Simulation summary

Rb2PbHgCl6 (space group R-3)
functional: r²SCAN+rVV10
mean electron effective mass: 0.41 m_e

rhombohedral chromium(III) selenide
functional: DFT (r2SCAN)
rms displacement along one axis at 0 K (Cr): 0.042 Å
rms displacement along one axis at 0 K (Se): 0.040 Å

Ba3Ga4Ge4 (space group C2/m)
functional: DFT (r2SCAN)
volume: 25.8 Å³/atom

InAl3P3As (space group Pmm2), at 1.5 GPa
functional: DFT (PBEsol)
static dielectric constant: 11.4

L12 FePt3 (space group Pm-3m)
functional: DFT (r2SCAN)
remark: without LO-TO splitting
highest zone-center phonon frequency: 194 cm-1

CuCrO4 (space group C2/c)
functional: r²SCAN and HSE06
electronic permittivity: 3.87
ionic permittivity: 1.94
refractive index: 1.97
birefringence: 0.309
reflectance below the gap: 0.106
electronic polarisability: 10.2 Å³ per formula unit

MgTi2Ir2CuGa2 (space group P-4m2)
functional: DFT (r2SCAN)
states at Fermi level with spin-orbit coupling: 0.57 per eV per atom

Li14MgSi4 (space group I-42d)
functional: r²SCAN shifted to the HSE06 gap
refractive index at 589 nm (across c): 4.20
refractive index at 589 nm (along c): 4.01

rhombohedral aluminum carbide, valence-band holes
functional: HSE06+SOC
Seebeck coefficient at 900 K (doping 1e+18 per cm³): 767 μV/K
Seebeck coefficient at 900 K (doping 1e+19 per cm³): 569 μV/K
Seebeck coefficient at 900 K (doping 1e+20 per cm³): 371 μV/K
Seebeck coefficient at 900 K (doping 1e+21 per cm³): 174 μV/K

Ti3Ni12Ga (space group P-6m2)
functional: DFT (r2SCAN)
volume: 11.3 Å³/atom

P6/mmm YSi2(10-10) on Pm-3m SrTiO3(100)
functional: r²SCAN+rVV10
shortest distance across: 1.83 Å
interface dipole: 0.277 eV

RbBaNbS4 (space group P2_1/m)
functional: r²SCAN+rVV10
electrons per atom (filled shells, Rb 4p): 6.0
band centre from the valence band top (filled shells, Rb 4p): -9.68 eV
electrons per atom (filled shells, Ba 5p): 6.0
band centre from the valence band top (filled shells, Ba 5p): -11.75 eV
electrons per atom (filled shells, Nb 4d): 3.9
electrons per atom (filled shells, S 3p): 4.8

hexagonal tungsten disulfide (0001) covered by hexagonal molybdenum phosphide (0001)
functional: r²SCAN+rVV10
remark: this method failed a lab check: work of separation
work of separation: 2.38 J/m²

TlBa3IrO6 (space group R-3c)
functional: r²SCAN+SOC
valence spin splitting: 0.00 meV
valence spin splitting coefficient α: 0.00 eV Å
conduction spin splitting: 0.00 meV
conduction spin splitting coefficient α: 0.00 eV Å

UHfN2 (space group R-3m)
functional: DFT (r2SCAN)
electrons per atom (filled shells, U 6d): 2.1
band centre from the Fermi level (filled shells, U 6d): -3.44 eV
electrons per atom (filled shells, U 5f): 2.9
band centre from the Fermi level (filled shells, U 5f): -1.07 eV
electrons per atom (filled shells, Hf 5d): 2.2
band centre from the Fermi level (filled shells, Hf 5d): -4.34 eV

Sr3NiTc2O9 (space group P-3m1)
functional: r²SCAN+U
electrons per atom (filled shells, Ni 3d): 8.1
band centre from the Fermi level (filled shells, Ni 3d): -4.08 eV
electrons per atom (filled shells, Tc 4d): 4.6
band centre from the Fermi level (filled shells, Tc 4d): -4.93 eV
electrons per atom (filled shells, O 2p): 5.1
band centre from the Fermi level (filled shells, O 2p): -4.17 eV